Calculated properties

| Formula | Symmetry | System | Functional | Remark | Result |
|---|---|---|---|---|---|
| La4YS4 | I4/m, #87 | - | r²SCAN+rVV10 | - | shear modulus of elasticity 37.7 GPa; elastic modulus (E) 96.6 GPa; transverse contraction ratio 0.28; density 5.35 g/cm3; bulk modulus B 73.6 GPa; universal anisotropy factor AU 1.3 |
| MgCoMn3O8 | R-3m, #166 | - | r²SCAN+U | - | enthalpy of formation -1.95 eV/atom |
| InGeTe2 | R-3m, #166 | (0001) facet, terminated by a half layer of In, with Te beneath | r²SCAN+rVV10 | - | surface formation energy 0.40 J/m2 |
| Mn2RhB2 | Cmmm, #65 | - | GGA-PBEsol | without LO-TO splitting | top zone-centre optical mode 784 cm⁻¹ |
| BaLaAgTe2Se | Cmcm, #63 | valence-band holes | HSE06 + spin-orbit coupling | - | Seebeck coefficient α for a doping density of 1e+18/cm³ at 300 K 458 uV/K; Seebeck coefficient α for a doping density of 1e+19/cm³ at 300 K 269 uV/K; Seebeck coefficient α for a doping density of 1e+20/cm³ at 300 K 120 uV/K; Seebeck coefficient α for a doping density of 1e+21/cm³ at 300 K 29 uV/K |
| Sr3Zn3Ga8 | C2/m, #12 | - | r²SCAN | - | resistivity–mean free path product along the worst axis 23.4 ×10⁻¹⁶ Ω m² |
| MgHf2O5 | Cmcm, #63 | (110) facet | r²SCAN | - | surface ionization potential 6.79 eV |
| LuCu2Si | Cmcm, #63 | biaxially strained by +1% in the (100) plane | GGA-PBEsol | - | electronic DOS in a window of about ±0.2 eV centered on the Fermi energy 0.397 states/eV per atom; E_strain 1.330 meV/atom; half-trace of the in-plane stress tensor (compression negative) 1.774 GPa |